DFT results

At the r2SCAN meta-GGA level, Zn4CuHf in No. 123 shows a Hf 5d orbital occupancy per atom of 3.7, an E_F-referenced center of mass of the occupied Hf 5d partial DOS of -1.88 eV, a Cu 3d orbital occupancy per atom of 9.8, an E_F-referenced center of mass of the occupied Cu 3d partial DOS of -3.41 eV, a Zn 3d orbital occupancy per atom of 10 and an E_F-referenced center of mass of the occupied Zn 3d partial DOS of -7.70 eV. According to r2SCAN meta-GGA, a neutral carbon vacancy defect (VC) in alpha-AlTi3C2 (carbon-rich environment) has an energy of formation of 2.77 eV. According to r²SCAN shifted to the HSE06 gap, Na2In2SiS6 in Cc has an index of refraction along b at a wavelength of 589 nm of 2.14, an index of refraction for 589 nm light polarized perpendicular to the bc-plane of 2.18 and a refractive index n in the crystallographic c direction at λ = 589 nm of 2.20. According to GAM, CsKAgSb in Ama2 has a mean atomic volume of 42.9 A^3/atom. At the r2SCAN meta-GGA level, InHf2P3O12 in No. 167 shows a V_zz(In) of -4.73 ×10²¹ V/m², an electric field gradient asymmetry η at the indium nucleus of 0.00, a magnitude of the In quadrupole coupling constant of 88.4 MHz, a frequency of the uppermost In NQR line of 14.7 MHz, a V_zz(Hf) of -5.35 ×10²¹ V/m² and an electric field gradient asymmetry η at the hafnium nucleus of 0.00. According to HSE06 with spin–orbit coupling, electrons in Sc2Te3 in R-3 has a thermoelectric power at 900 K and a carrier density of 1e+18 cm⁻³ of 165 uV/K, a thermoelectric power at 900 K and a carrier density of 1e+19 cm⁻³ of -170 uV/K, a thermoelectric power at 900 K and a carrier density of 1e+20 cm⁻³ of -329 uV/K and a thermoelectric power at 900 K and a carrier density of 1e+21 cm⁻³ of -137 uV/K. According to r²SCAN with spin–orbit coupling, Zr4MnCu in P4/mcc has a magnetic anisotropy energy density of -0.53 MJ/m³ and an anisotropy energy E_ani of -0.39 meV per magnetic atom. At the r²SCAN+rVV10 level, HoRh (100) [Pm-3m] deposited on Ba3GeO (010) [Pnma] shows a shortest nearest-neighbor distance across the interface of 2.06 Å and an interface dipole (ID) of 1.76 eV. At the SevenNet-0 (machine-learned potential) level, ordered Al0.8Ga0.2N in No. 71 shows a modulus of rigidity (Hill average) of 158.5 GPa, a Young's modulus (Voigt–Reuss–Hill average) of 398.8 GPa, a Poisson's ratio (Voigt–Reuss–Hill average) of 0.258, a longitudinal wave velocity of the polycrystalline aggregate of 10.04 km/s, a speed of sound (shear waves, polycrystal) of 5.737 km/s and a Debye temperature Θ_D from the average sound velocity of 928.6 K. According to HSE06 with spin–orbit coupling, electrons in the conduction band of TaBaO2N in No. 123 has a max. power factor/τ (Seebeck magnitude ≥ 100 μV/K, T = 300 K) of 8.2 ×10¹⁰ W/(m K² s) and a max. power factor/τ (Seebeck magnitude ≥ 100 μV/K, T = 600 K) of 35 ×10¹⁰ W/(m K² s). According to r2SCAN meta-GGA, ordered SrPd2Ge1.5Si0.5 in No. 115 has a B_0 of 93 GPa. At the r2SCAN meta-GGA level, Pd3Gd7 in No. 186 shows a J_s of 2.32 T and a spin polarization of the density of states at the Fermi level of 20 %. At the r2SCAN meta-GGA level, IrHfGe in No. 189 shows a real permittivity ε′ at 633 nm of 12 and an absorptive part ε_2 of the complex permittivity for 633 nm light of 19. At the r2SCAN meta-GGA level, Co2Fe3V in No. 12 shows a Fermi-level DOS projected onto V 3d orbitals (per eV per V atom) of 1.15, a Fermi-level DOS projected onto Fe 3d orbitals (per eV per Fe atom) of 0.34 and a Fermi-level DOS projected onto Co 3d orbitals (per eV per Co atom) of 0.41. According to r²SCAN+U+rVV10, FeO3 in C2/m has a D_calc of 3.20 g cm⁻³. At the r2SCAN meta-GGA level, HfMgSc in No. 129 shows an average net Bader charge per Sc atom of 1.04 e, an average net Bader charge per Mg atom of -0.32 e and an average net Bader charge per Hf atom of -0.71 e. At the r2SCAN meta-GGA level, Ba5Sb in No. 12 shows a net spin magnetisation including spin-orbit coupling of 0.44 μB per formula unit. According to r2SCAN meta-GGA, YLa4N5 in No. 87 has a total magnetic moment per atom of 0.00 μB per atom. According to HSE06 hybrid DFT, tetragonal perovskite PbBaO3 has a computed electronic band gap of 0.36 eV. According to r2SCAN meta-GGA, Sn3Pd4Mg in No. 139 has a V_zz(Mg) of 0.23 ×10²¹ V/m², an electric field gradient asymmetry η at the magnesium nucleus of 0.00, a magnitude of the Mg quadrupole coupling constant of 1.11 MHz, a frequency of the uppermost Mg NQR line of 0.334 MHz, a V_zz(Pd) of 0.82 ×10²¹ V/m² and an electric field gradient asymmetry η at the palladium nucleus of 0.95. According to r²SCAN+U shifted to the HSE06 gap, SrMn3B4O12 in No. 5 has a computed absorption onset relative to the band gap of 0.38 eV, an energy at which direct absorption first reaches 10 per micrometre of 1.33 eV and an ideal PCE at 0.5 μm absorber thickness (direct transitions only) of 20.4 %. At the r2SCAN meta-GGA level, LiGd2OsO6 in P21/c shows a hole effective mass at 14° from the c axis of 4.8 m_0, a hole effective mass along the b axis of 18 m_0 and a hole effective mass at 14° from the normal to the bc plane of 29 m_0. According to r2SCAN meta-GGA, Ir8Fe4Li3Si in No. 221 has a mean atomic volume of 12.8 A^3/atom. At the r²SCAN+rVV10 level, C12H30Cl2N2NiO6 in P-1 shows a N 2p orbital occupancy per atom of 3.5, a VBM-referenced center of mass of the occupied N 2p partial DOS of -5.31 eV, a H 1s orbital occupancy per atom of 0.6, a VBM-referenced center of mass of the occupied H 1s partial DOS of -5.98 eV, a Ni 3d orbital occupancy per atom of 8.3 and a VBM-referenced center of mass of the occupied Ni 3d partial DOS of -1.67 eV.